compound & symmetry & method & magnetic moment [μB per atom] \\
\hline
monoclinic Cu$_2$ZnI$_2$Cl$_4$ & #3 & r2SCAN+rVV10 & 0.0 \\
hexagonal CaNiAsH$_2$ & #194 & r2SCAN & 0.0 \\
monoclinic NbOCl$_2$ & #14 & r2SCAN+rVV10 & 0.0 \\
BeAlBO4 & R3 & r2SCAN & 0.0 \\
AlIrOsB2 & P4/nmm, #129 & r2SCAN & 0.0 \\
tetragonal RaIn$_2$Ga$_2$ & #139 & PBEsol & 0.0 \\
Th3IrAl5 & P-62m & r2SCAN & 0.0 \\
tetragonal RbBrCl$_2$ & #140 & r2SCAN & 0.0 \\
hexagonal SrCu$_2$Si & #194 & r2SCAN & 0.0 \\
cubic Cs$_2$NaCrBr$_6$ & #225 & PBE & 0.0 \\
rhombohedral Pb$_2$HgBr$_6$ & #148 & optB86b-vdW & 0.0 \\
tetragonal Ba$_2$CuHgO$_4$ & #123 & HSE06 & 0.0 \\
hexagonal LuW$_2$B$_6$ & #191 & r2SCAN & 0.0 \\
RuMoF6 & R-3 & r2SCAN+rVV10 & 0.2 \\
TaMnSi & P-62m & PBE & 0.2 \\
monoclinic HgPtS$_2$ & #12 & r2SCAN+rVV10 & 0.0 \\